Computed values

Crystal, Symmetry, Case, Method, Remark, Result
In2NiSc3, #123, -, DFT (PBEsol), -, transverse acoustic velocity vT in polycrystalline form 2.721 km s⁻¹; ΘD (elastic) 335.3 K
C11H10N2O6, #2, -, r2SCAN+rVV10, -, ΔHf -0.3 eV per atom
CoCaF5, #14, -, r2SCAN+U, -, energy separation to the next valence band of the same spin 0.00 eV
Sc5Sb3S, #193, -, r2SCAN meta-GGA, -, rigidity modulus 53 GPa; tensile modulus 133 GPa
AgY3O6, #2, -, r2SCAN meta-GGA, -, average self-force constant of Ag 389 N/m; average self-force constant of Y 224 N/m; average self-force constant of O 175 N/m
Ca4LaO10B3, #8, -, r2SCAN meta-GGA, -, largest linear electro-optic coefficient 2.46 pm/V; maximum n³r 13.2 pm/V; highest n³r normalized by the relative permittivity in the field direction 1.26 pm/V
YCo2P2, I4/mmm, -, r2SCAN meta-GGA, -, computed band gap Eg 0.0 eV
Sr3YFe2O9, P-3m1, -, r2SCAN+U, -, average Sr Bader charge 1.63 e; average Y Bader charge 2.16 e; average Fe Bader charge 1.98 e; average O Bader charge -1.23 e
ZrPt9Sb2, P4/mmm, -, r2SCAN meta-GGA, -, reflectance at 450 nm 60 %; reflectance at 550 nm 60 %; reflectance at 633 nm 56 %; reflectance at 650 nm 55 %
Rb2NbSe2S, C2/m, -, r2SCAN+rVV10, -, effective mass of electrons 1.70 m_0
SrYIrO6, P-31c, -, r2SCAN meta-GGA, -, ΔHf -2.1 eV per atom
Cd2SrO3, #71, -, HSE03, -, computed lowest direct band-gap energy E_dir 1.743 eV
Ni8Sb, #139, -, r2SCAN meta-GGA, -, ΔHf 0.0 eV per atom
Ba(NO3)Cl, Pnma, Dy on Ba's site, r2SCAN with HSE06 band edges, further charges may be stable; 4f levels left out, (+/-) charge transition level above the VBM 3.60 eV; (+/-) charge transition level below the CBM 1.30 eV
CuAu-type IrNb, -, +0.8% biaxial strain in the (110) plane, HSE06 hybrid DFT, -, frequency of the lowest Γ-point optical mode (negative values denote imaginary frequencies) 145.5 cm-1
AlScTeO6, #163, "O monovacancy (VO), in the growth that favours it most", r2SCAN with HSE06 band edges, further charges may be stable, defect formation energy at mid-gap 2.05 eV
C14H14N4O4Zn, #9, -, r2SCAN+rVV10, -, rigidity modulus 4.2 GPa; tensile modulus 11.6 GPa; ν 0.37; mass density 1.63 g cm⁻³; bulk modulus (K) 12.6 GPa; universal anisotropy index A^U 1.3
Si3C, #164, +2% uniaxial strain along [11-20], r2SCAN meta-GGA, -, cell volume per atom 15 Å³/atom
GaSCl, #164, -, optB86b-vdW, -, interlayer sliding barrier 0.79 meV Å⁻²; interlayer sliding barrier (at the harder gap if there are two) 1.49 meV Å⁻²
HfCuInSe3, #63, -, PET-OMat-S (machine-learned potential), -, G_VRH 20.47 GPa; VRH Young's modulus 51.76 GPa; Voigt-Reuss-Hill Poisson ratio ν_VRH 0.265; polycrystalline longitudinal sound velocity 3.034 km s⁻¹; transverse acoustic velocity vT in polycrystalline form 1.717 km s⁻¹; ΘD (elastic) 198.0 K
Cs5H4Br, #12, -, r2SCAN+rVV10, -, electron effective mass mn* (density of states) 2.1 m_0; conduction band effective density of states Nc at 300 K 7.9e+19 cm⁻³; E_CB2 − E_CB1 0.23 eV; valence-band hole effective mass 2.0 m_0; density of states effective mass of holes 4.6 m_0; Nv at 300 K 2.5e+20 cm⁻³
Zr2HfO6, #8, -, BLYP, doubtful: it includes the strain energy of another functional's geometry, ΔHf -3.6 eV per atom
ordered In0.4Al0.6P0.2As0.8, #119, +2.4% shear strain between [001] and [100], HSE06 hybrid DFT, -, computed band gap Eg 1.8 eV
Cr2PdNa3Se6, #12, -, r2SCAN meta-GGA, -, magnetization M 0.4 μ_B/atom
Sc4GeTe2S, #10, -, r2SCAN meta-GGA, -, elastic stiffness C11 141 GPa; elastic stiffness C12 38.6 GPa; elastic stiffness C13 49.7 GPa; elastic stiffness C22 142 GPa; elastic stiffness C23 51.1 GPa; elastic stiffness C33 135 GPa
WAl6Ca4O16, #217, -, r2SCAN meta-GGA, -, number of 3p electrons per aluminum atom in filled states 0.7; occupied Al 3p band centre relative to the VBM -2.73 eV; number of 5d electrons per tungsten atom in filled states 3.2; occupied W 5d band centre relative to the VBM -3.94 eV; number of 2p electrons per oxygen atom in filled states 5.2; occupied O 2p band centre relative to the VBM -1.94 eV
ordered Hf0.5Ti0.5PdSn, #6, -, r2SCAN meta-GGA, -, electron effective mass mn* (density of states) 1.7 m_0; conduction band effective density of states Nc at 300 K 5.6e+19 cm⁻³; E_CB2 − E_CB1 0.00 eV; valence-band hole effective mass 0.95 m_0; density of states effective mass of holes 3.1 m_0; Nv at 300 K 1.4e+20 cm⁻³
Rb2PtO6H6, #147, -, r2SCAN+rVV10, -, effective mass of electrons 3.90 m_0
VCrGa2O6(11-20) slab, #146, O termination above 2 O, r2SCAN+U, -, mean surface energy γ 1.75 J m-2; E − E_VBM of occupied surface states 0.65 eV; directionally averaged mean tensile surface stress f 1.3 N/m
TaZr3N4, #166, -, r2SCAN meta-GGA, -, nearest-neighbour bond length d(Ta–N) 2.21 Å; nearest-neighbour bond length d(Zr–N) 2.28 Å
ZrVS3Te, P3m1, -, PBEsol+DMFT, -, maximum dynamically screened moment of a d shell in the paramagnetic state 1.331 μB; max. d-shell μ_inst 2.077 μB; quasiparticle mass renormalisation 2.345
La3Li4Ge4, #71, -, r2SCAN meta-GGA, -, Drude plasma frequency 2.45 eV; Fermi velocity vF (rms) 4.12 ×10⁵ m/s; figure of merit ρ0λ 35.7 ×10⁻¹⁶ Ω m²; plasma frequency along the direction where it is lowest 1.79 eV; highest plasma frequency ωp in any direction 3.07 eV; product of bulk resistivity and mean free path (ρ0λ) along the optimal axis 23.2 ×10⁻¹⁶ Ω m²